First-principles data

compound, space group, method, result
BiScIn, No. 129, MACE-MPA-0 (machine-learned potential), cell volume V (6 atoms) 166.0 Å³
scheelite-type CaSeO₄, -, r2SCAN+rVV10, cell volume (Z = 4) 293.0 Å³
In₆Ni₄Ba, No. 121, r2SCAN meta-GGA, volume of the unit cell (22 atoms) 445.3 Å³
Pr₄TlK₃Te₈, No. 166, r2SCAN+rVV10, volume of the conventional unit cell (hexagonal axes) 1790 Å³; number of formula units Z 3; volume per atom 37.29 Å³
Pb₄MgSSe₄, No. 87, DFT (PBEsol), conventional cell volume (Z = 2) 526.7 Å³
Cs4SeBr2, I41/amd, r2SCAN+rVV10, unit-cell volume (Z = 4) 1341 Å³
Ga₂AlCuLa, No. 42, MACE-MPA-0 (machine-learned potential), unit cell volume (Z = 4) 393.6 Å³
Ta, Fm-3m, PW91, unit cell volume 75.26 Å³; number of atoms in the cell 4; volume per atom 18.82 Å³
alpha-Ti, P63/mmc, DFT (PBE), conventional cell volume 35.02 Å³; number of atoms in the cell 2; volume per atom 17.51 Å³
Ni3Si, Pm-3m, DFT-LDA, unit-cell volume (Z = 1) 40.36 Å³
W₂NbSi₆, No. 139, r2SCAN meta-GGA, volume of the unit cell 248.1 Å³; number of atoms in the cell 18
SrAu2S4, I41/a, DFT-LDA, conventional cell volume (Z = 4) 596.4 Å³
Al₃YN₄, No. 221, DFT (PBE), unit-cell volume (8 atoms) 84.31 Å³
PdMgLa, No. 189, r2SCAN+rVV10, cell volume (9 atoms) 213.3 Å³
TaNbPd2, P4/mmm, DFT (PBEsol), volume of the conventional unit cell 63.03 Å³; number of atoms in the cell 4
PbZrSr₂O₆, No. 127, SevenNet-0 (machine-learned potential), cell volume 297.5 Å³; number of atoms in the cell 20